DFT results

- high-pressure orthorhombic iron tetraphosphide: r2SCAN meta-GGA elastic constant (C11) 373 GPa, elastic constant (C12) 93.7 GPa, elastic constant (C13) 32.8 GPa, elastic constant (C22) 313 GPa, elastic constant (C23) 16.5 GPa, elastic constant (C33) 359 GPa
- Sc3AsTe3 (P21/m), temperature: 300: Boltzmann equation in r2SCAN mean width of the phonons, as a share of their frequency, in r2SCAN at 300 K 1.3 %, share of the lattice thermal conductivity that is tunnelling between modes at 300 K by the Boltzmann equation in r2SCAN 3.73 %
- PtCu4Au (Immm): r2SCAN meta-GGA width of hyperbolic range 0.00 eV, mean interband ε2 from 800 to 2500 nm 23
- monoclinic Sc6SbSe5 (C2/m, #12): r2SCAN meta-GGA shear modulus 44 GPa, Young's modulus 112 GPa